Sc2IrZn16 (space group R3m) / r2SCAN meta-GGA / ε1 at 633 nm: -2.1 / imaginary part of the dielectric function at 633 nm: 21
Ca2ZnGa (space group P4/mmm) / r2SCAN meta-GGA / ε1 at 633 nm: -7.6 / imaginary part of the dielectric function at 633 nm: 12